Simulation summary

| Crystal | Symmetry | Theory | VRH Poisson's ratio | Polycrystalline longitudinal elastic wave velocity v$_{l}$ [km/s] | S-wave velocity of the polycrystalline material [km/s] | θ$_{D}$ from elastic constants [K] | experimental value |
|---|---|---|---|---|---|---|---|
| half-Heusler ScPtSb | F$\bar{4}$3m | PET-OMAD-S (machine-learned potential) | 0.292 | 4.356 | 2.361 | 284.5 | - |
| GeO2 | Pa-3 | AM05 | 0.249 | 8.317 | 4.808 | 772.8 | GeO2 (amorphous): Poisson's ratio 0.192, longitudinal speed of sound 3.61 km/s (290 K), Debye temperature 309 K (low-temperature limit); GeO2 (rutile, P42/mnm): transverse speed of sound 4.9 km/s (298 K) |
| FeIrNiAl | Pmmm | PBEsol | 0.329 | 5.415 | 2.732 | 393.9 | - |